[r2SCAN meta-GGA] LaYRhAl4Si2 (space group Amm2): average volume per atom = 20.5 Å^3/atom
[r2SCAN meta-GGA] Zr3ZnS (space group Cmcm): imaginary part of the dielectric constant due to interband transitions at 0.5 eV = 65, imaginary part of the dielectric constant due to interband transitions at 0.75 eV = 31, imaginary part of the dielectric constant due to interband transitions at 1 eV = 27, imaginary part of the dielectric constant due to interband transitions at 1.25 eV = 25, imaginary part of the dielectric constant due to interband transitions at 1.5 eV = 22, imaginary part of the dielectric constant due to interband transitions at 2 eV = 18
[r2SCAN meta-GGA] tetratin triphosphide (space group R-3m): unscreened free-electron (Drude) plasma energy = 4.72 eV, minimum unscreened ħω_p over polarizations = 3.60 eV, lowest plasmon excitation energy = 15.94 eV, localised surface plasmon Q factor (−ε1/ε2) for 633 nm light = 0.23, opaque-surface solar absorptance α_sol = 33 %, daylight transmission at 10 nm thickness = 9 %
[r2SCAN meta-GGA] TiCo7 (space group Fm-3m): theoretical density = 8.45 g cm⁻³, cohesive energy Ec = 4.75 eV atom⁻¹, density of states at the Fermi level = 0.48 per eV per atom
[r²SCAN+rVV10] MnTeS2 (space group P2/m): elastic shear modulus = 15.9 GPa, Young's modulus E = 39.5 GPa, transverse contraction ratio = 0.24, theoretical density = 4.39 g cm⁻³, incompressibility K = 20.0 GPa, universal anisotropy index A^U = 5.9
[r2SCAN meta-GGA] In2Ga17 (space group R-3m): DOS at the Fermi level = 0.38 per eV per atom
[r2SCAN meta-GGA] CaRuIrGa2 (space group P4/nmm): Vzz at the Ca nucleus = 1.02 ×10²¹ V/m², Ca quadrupolar asymmetry parameter ηQ = 0.00, Ca quadrupolar coupling magnitude = 1.00 MHz, max. NQR freq. (Ca) = 0.215 MHz, Ru quadrupolar asymmetry parameter ηQ = 0.00
[r²SCAN+U and HSE06] cryolite-type sodium hexafluoromanganate(III): high-frequency dielectric constant = 2.00, ionic dielectric constant ε_ion = 4.59, refractive index n = 1.42, optical birefringence = 0.038, below-bandgap Fresnel reflectance = 0.030, electronic contribution to the polarizability = 7.41 Å³ per formula unit
[r2SCAN meta-GGA] PtAgAu2 (space group Cmmm): ΔEf = -0.05 eV atom⁻¹
[r²SCAN+rVV10] Tl2ThAs2O6 (space group C2/m): Vzz at the As nucleus = -25.6 ×10²¹ V/m², As quadrupolar asymmetry parameter ηQ = 0.01, As quadrupolar coupling magnitude = 193 MHz, max. NQR freq. (As) = 96.4 MHz
[HSE06 + SOC] Sr2ScNbO6 (space group C2/m), conduction electrons: max. power factor/τ (T = 300 K) = 24 ×10¹⁰ W/(m K² s), max. power factor/τ (T = 600 K) = 62 ×10¹⁰ W/(m K² s), max. power factor/τ (T = 900 K) = 95 ×10¹⁰ W/(m K² s)
[r2SCAN meta-GGA] ZnBe3Te4 (space group P-43m), (331) surface: γ_surf = 0.53 J/m²
[r²SCAN+rVV10 shifted to the HSE06 gap] AgGaP2Se6 (space group P-31c): calculated absorption onset energy minus bandgap = 0.42 eV, E_onset (direct absorption, α = 10/μm) = 2.30 eV, direct absorption coefficient at 589 nm = 3.0 per μm, η_max of an ideal 0.5 μm thick solar cell (direct transitions only) = 20.1 %
[r2SCAN meta-GGA] Sc3Ru2Ir (space group P4/mmm): average volume per atom = 16.3 Å^3/atom
[r2SCAN meta-GGA] Ba2Rh3AgSn4 (space group P-4m2): reflectance at 450 nm = 41 %, reflectance at 550 nm = 52 %, reflectance at 633 nm = 61 %, reflectance at 650 nm = 61 %
[an independent-particle absorption spectrum (r²SCAN+rVV10, shifted to HSE06's gap)] Ba3Ti3O6(BO3)2 (space group P-62m): calculated offset of the absorption edge above Eg = 0.46 eV, refractive-index anisotropy at 589 nm = 0.154, refractive index at 589 nm = 2.11
[r²SCAN+rVV10] C4H9N9O5 (space group P-1): single-crystal elastic constant C11 = 20.8 GPa, single-crystal elastic constant C12 = 14.3 GPa, single-crystal elastic constant C13 = 13.2 GPa, single-crystal elastic constant C22 = 58.7 GPa, single-crystal elastic constant C23 = 28.4 GPa, single-crystal elastic constant C33 = 90.6 GPa
[r2SCAN meta-GGA] LaPdZnGe2 (space group I-4m2), -2% biaxial strain in the (110) plane: lowest optical phonon frequency at Γ (imaginary shown as negative) = 27.36 cm⁻¹
[r2SCAN meta-GGA] Li5SbS3I2 (space group Pnnm): Vzz at the Sb nucleus = -27.0 ×10²¹ V/m², Sb quadrupolar asymmetry parameter ηQ = 0.02, Sb quadrupolar coupling magnitude = 354 MHz, max. NQR freq. (Sb) = 106 MHz
[r²SCAN+rVV10] Rb3NbTe2Se2 (110) (space group Pnma): γ_surf = 0.27 J/m²
[DFT (PBEsol)] Sc2SnTe (space group R3m): electron-phonon resistivity at 300 K = 48.0 μΩ·cm
[PBEsol+D3] InGaSTe (space group P-3m1), -0.5% biaxial strain in the (0001) plane: strain energy per atom = 0.457 meV atom⁻¹, ⟨σ∥⟩ (tension positive) = -0.423 GPa
[r2SCAN meta-GGA] Ac3CuAl2O9 (space group P-3m1): in-plane (ab) electron effective mass = 1.8 mₑ, c-axis electron effective mass = 2.2 mₑ
[r2SCAN meta-GGA] KCa3RhO6 (space group R-3c): number of electrons in occupied 3p states per K atom = 5.9, occupied K 3p band centre relative to the VBM = -12.42 eV, number of electrons in occupied 4d states per Rh atom = 6.7, occupied Rh 4d band centre relative to the VBM = -4.35 eV, number of electrons in occupied 2p states per O atom = 5.1, occupied O 2p band centre relative to the VBM = -2.54 eV